Crystal	Space group	Method	Result
AlIn₂Y₂	P4/mbm	DFT (r2SCAN)	distance to the convex hull 78 meV atom⁻¹; cohesive energy per atom 3.86 eV per atom; density of states at the Fermi level 0.44 per eV per atom; γ_bare 5.15 mJ/(mol K²); ρ 5.70 g/cc
Ir₃SnTe₅	P2/m	DFT (r2SCAN)	distance to the convex hull 12 meV atom⁻¹; cohesive energy per atom 4.35 eV per atom; density of states at the Fermi level 0.40 per eV per atom; γ_bare 8.46 mJ/(mol K²); ρ 10.36 g/cc; DFT+SOC formation energy -0.333 eV per atom